Q: What does HSE06 with independent particles, at 589 nm give for ordered Sc$_{0.5}$Al$_{0.5}$N (Pna2$_1$) (wavelength: 589)?
A: The n at 589 nm (HSE06, for ħω < direct E$_g$) is 2.25 and the 589 nm birefringence with the HSE06 hybrid functional (if the photon energy is less than the direct gap) is 0.045.